First-principles data

Task: estimate the r²SCAN result for MnFe2Ir5 (Pbam, #55).
Answer: nearest neighbours (Mn–Ir) 2.62 Å and nearest neighbours (Fe–Ir) 2.64 Å

Q: What does r²SCAN give for Nb6FeIn (Pm-3)?
A: The nearest neighbours (Nb–Nb) is 2.49 Å, the nearest neighbours (Nb–Fe) is 2.89 Å and the nearest neighbours (Nb–In) is 2.94 Å.

Q: What does r²SCAN give for ScNbFe (Amm2, #38)?
A: The nearest neighbours (Fe–Fe) is 2.45 Å, the nearest neighbours (Nb–Fe) is 2.58 Å, the nearest neighbours (Sc–Fe) is 2.91 Å and the nearest neighbours (Sc–Sc) is 2.98 Å.

Task: estimate the r2SCAN+U+rVV10 result for CaMnIn2Cl6 (R-3, #148).
Answer: nearest neighbours (Mn–Cl) 2.52 Å, nearest neighbours (Ca–Cl) 2.70 Å and nearest neighbours (In–Cl) 3.18 Å

Task: estimate the r²SCAN result for FeCo5Pt12 (Cmmm, #65).
Answer: nearest neighbours (Co–Pt) 2.62 Å and nearest neighbours (Fe–Pt) 2.63 Å

Task: estimate the r2SCAN+U result for Zn2Mn3O8 (P63mc, #186).
Answer: nearest neighbours (Mn–O) 1.86 Å and nearest neighbours (Zn–O) 1.91 Å

Q: What does r2SCAN+rVV10 give for Fr2HgSe2 (Pbam, #55)?
A: The nearest neighbours (Hg–Se) is 2.43 Å and the nearest neighbours (Fr–Se) is 3.75 Å.

Task: estimate the r²SCAN result for Sr3Ag8In3 (C2/m, #12).
Answer: nearest neighbours (Ag–Ag) 2.80 Å, nearest neighbours (Ag–In) 2.80 Å and nearest neighbours (Sr–Ag) 3.27 Å